DFT results

formula; symmetry; theory; small-sphere absorption in water over the 400–700 nm range [μm²/μm³]; small-sphere absorption in water over the 700–1350 nm range [μm²/μm³]
Au3AgBa4; Pmm2, No. 25; DFT-r2SCAN; 37; 9.4
Al12Sr; I4/mmm, No. 139; DFT-r2SCAN; 4.5; 1.4